Computed values

Q: What does HSE06+D3 give for LaFAt2 [R3m]?
A: The unit-cell volume (hexagonal axes, Z = 3) is 401.4 Å³.

Task: estimate the rVV10 result for Na₂HCl [P4/mmm].
Answer: unit-cell volume (4 atoms) 78.05 Å³

Task: estimate the PBEsol result for NiBiIn₄ intermetallic [P4/mmm].
Answer: unit-cell volume 148.9 Å³, number of atoms in the cell 6 and volume per atom 24.81 Å³

Q: What does r2SCAN give for HfTaNi6 [P-6m2]?
A: The unit-cell volume (Z = 1) is 98.08 Å³.

Q: What does r2SCAN give for palladium copper arsenide (Pd₁₄CuAs) [Amm2]?
A: The unit-cell volume is 473.9 Å³ and the number of atoms in the cell is 32.

Q: What does PET-MAD-S 1.6 (machine-learned potential) give for Al₃B₂As₄Sb [R3m]?
A: The unit-cell volume (hexagonal axes, Z = 3) is 606.7 Å³.

Q: What does LDA give for Ta₃Al intermetallic [P4/mmm]?
A: The unit-cell volume is 66.63 Å³ and the number of formula units Z is 1.

Task: estimate the r2SCAN+rVV10 result for rubidium actinium bismuth selenide (Rb₃AcBi₂Se₆) [C2/m].
Answer: unit-cell volume 792.5 Å³ and number of atoms in the cell 24

Task: estimate the r2SCAN result for MgPd₉Al₂ intermetallic [P4/mmm].
Answer: unit-cell volume (12 atoms) 176.9 Å³

Task: estimate the MACE-MPA-0+D3(BJ) (machine-learned potential) result for cubic BAs [F-43m].
Answer: unit-cell volume (Z = 4) 108.7 Å³

Task: estimate the PBEsol result for BaScB₂O₆ [R-3].
Answer: unit-cell volume (hexagonal axes, 30 atoms) 386.7 Å³

Task: estimate the r2SCAN result for cadmium magnesium titanium selenide (CdMgTiSe₄) [I-4].
Answer: unit-cell volume (14 atoms) 389.0 Å³